First-principles data

Crystal; Symmetry; System; Theory; Remark; Result
Ga2InKBr8; #147; -; DFT-HSE06; -; calculated E_gap 3.6 eV
YTa2N4; Cmcm; -; DFT-r2SCAN; -; calculated E_gap 0.0 eV
amorphous 71Al2O3-29Na2O (mol%); -; -; r²SCAN+rVV10; a learned potential made the glass; "Cahill–Pohl κ_min at 300 K 1.2 W m⁻¹ K⁻¹; Cahill-Pohl minimum thermal conductivity at high temperature 1.5 W m⁻¹ K⁻¹; longitudinal sound velocity vl 6.97 km s⁻¹; shear wave velocity 3.86 km s⁻¹"
ordered AlP0.5As0.5; #29; neutral Al monovacancy (next to 3 As and 1 P), 32-atom cell, chemical potentials of the pure elements; DFT (LDA); doubtful: it includes the strain energy of another functional's geometry; E_form 3.3 eV
AgZnMn4Se8; F-43m; -; DFT-r2SCAN; -; "F_vib including zero-point energy at 50 K 26 meV/atom; F_vib including zero-point energy at 100 K 21 meV/atom; F_vib including zero-point energy at 200 K -2 meV/atom; F_vib including zero-point energy at 298 K -36 meV/atom; F_vib including zero-point energy at 600 K -184 meV/atom; F_vib including zero-point energy at 1000 K -439 meV/atom"
C14H18N2Ni2O14; #2; -; DFT-HSE06; -; calculated min. direct gap 4.04 eV
Zr4NS5; #12; -; DFT-r2SCAN; -; calculated E_gap 0.0 eV
C16H11IO; #1; -; DFT (LDA); -; orientationally averaged effective hole mass (harmonic average) 2.201 m0
amorphous As29Te56Se15; -; -; r²SCAN+rVV10; "a learned potential made the glass; this method failed its lab check; its conductivities tend to be low"; "Allen-Feldman thermal conductivity at 300 K 0.132 W m⁻¹ K⁻¹; α(300 K) 0.109 mm²/s"
AcZn3Rb2F12; #166; -; DFT-r2SCAN; -; "mean net atomic charge of Rb from Bader analysis 0.93 e; mean net atomic charge of Zn from Bader analysis 1.60 e; mean net atomic charge of Ac from Bader analysis 2.50 e; mean net atomic charge of F from Bader analysis -0.76 e"
CaFeO3; P21/c; -; r²SCAN+U; -; "resistivity–mean free path product along the worst axis 157 ×10⁻¹⁶ Ω m²; spin polarization of the current 100 %"
Cr2GaRbO8; #12; -; DFT-r2SCAN; -; "Ga quadrupolar coupling magnitude 4.11 MHz; highest NQR transition frequency for Ga 2.10 MHz; Cr-site Vzz 0.88 ×10²¹ V/m²; (Vxx − Vyy)/Vzz at the Cr site 0.40; Cr quadrupolar coupling magnitude 3.20 MHz; highest NQR transition frequency for Cr 1.64 MHz"
ZnInTlSiTe4; #23; -; DFT-r2SCAN; without LO-TO splitting; top zone-centre optical mode 346 cm^-1
Au3Os5Ta24; #21; (130) surface plane; DFT-r2SCAN; -; E_surf 3.1 J/m2
beta-bismuth arsenate; -; -; SCAN; -; calculated E_gap 3.4 eV
MoTlCs2F6; #225; -; r²SCAN+U; "has imaginary modes; without LO-TO splitting"; top zone-centre optical mode 523 cm^-1
TcUCd2O8; #65; -; DFT-r2SCAN; -; "electron m* (∥ c) 4.3 m0; electron mass parallel to the a-axis 6.2 m0; me* along b 9.7 m0"
YCu8Zn4; I4/mmm; -; DFT-r2SCAN; -; "spectral width of the hyperbolic regime 0.00 eV; ⟨ε2^inter⟩ (800–2500 nm) 56"
Ba4As2Se; #227; -; r²SCAN+rVV10; -; calculated min. direct gap 1.21 eV
SnBaGe3O9; #188; mobile holes (h⁺); r²SCAN with spin–orbit coupling; -; "max. power factor/τ (T = 300 K) 10 ×10¹⁰ W/(m K² s); max. power factor/τ (T = 600 K) 13 ×10¹⁰ W/(m K² s); max. power factor/τ (T = 900 K) 13 ×10¹⁰ W/(m K² s)"
MoNb; #221; -; DFT-r2SCAN; -; "imaginary part of the interband dielectric function at 3 eV 21; imaginary part of the interband dielectric function at 5 eV 21"
Ba3V2O8(0001)/Ba5Nb4O15(0001) heterostructure; -; -; r²SCAN+rVV10 with HSE06 band edges; -; "valence-band edge of Ba3V2O8 above that of Ba5Nb4O15 -0.0993 eV; conduction-band edge of Ba3V2O8 above that of Ba5Nb4O15 1.14 eV"
Ba2ZnIn3; Cm; on the lattice of Ba2MgIn3; HISS+SOC; -; calculated E_gap 0.0 eV
Pnma ScAlO3(100) on P-4m2 AlInP2(100) [zincblende (110)]; -; -; r²SCAN+rVV10 with HSE06 band edges; -; "valence-band edge of ScAlO3 above that of AlInP2 -2.68 eV; conduction-band edge of ScAlO3 above that of AlInP2 1.67 eV"
ordered SnSe0.5S1.5; #31; -; r²SCAN+rVV10; -; "hole effective mass along the a axis 0.26 m0; mh* along c 2.3 m0; m*h,b 14 m0"
In2Mg2SrN4; #164; -; DFT-r2SCAN; -; "ρ_calc 5.30 g/cm^3; E_coh 3.83 eV/atom"
Ba2Pd6AgSb; C2/m; -; DFT-r2SCAN; -; "avg. Bader vol. (Ba) 27.1 Å^3; avg. Bader vol. (Pd) 22.2 Å^3; avg. Bader vol. (Ag) 22.4 Å^3; avg. Bader vol. (Sb) 23.6 Å^3"
Au17Sr2; #166; -; DFT-r2SCAN; -; calculated E_gap 0.0 eV
Ga3Au2Ba; #12; -; DFT-r2SCAN; -; resistivity–mean free path product along the worst axis 41.8 ×10⁻¹⁶ Ω m²
Pd2Ba2SbAs; #187; -; r²SCAN+rVV10; -; "mean net atomic charge of Ba from Bader analysis 1.32 e; mean net atomic charge of Pd from Bader analysis -0.63 e; mean net atomic charge of Sb from Bader analysis -0.48 e; mean net atomic charge of As from Bader analysis -0.89 e"
SnGaAg2Sr; #44; neutral Sr monovacancy, 25-atom cell, chemical potentials of the pure elements; SevenNet-0 (machine-learned potential); -; E_form 2.5 eV
Al4Ga3Ca2Ge; #115; -; DFT-r2SCAN; -; formation energy from the elements -0.3 eV/atom